Calculated properties

| Formula | Symmetry | Functional | Remark | Result |
|---|---|---|---|---|
| SrMgTl2 | Fm-3m | DFT-PBEsol | - | cell volume (Z = 4) 439.2 Å³ |
| Ba2FeAgO6 | Fm-3m, no. 225 | MS-PBEl | not the ground state | unit cell volume 536.3 Å³; number of atoms in the cell 40 |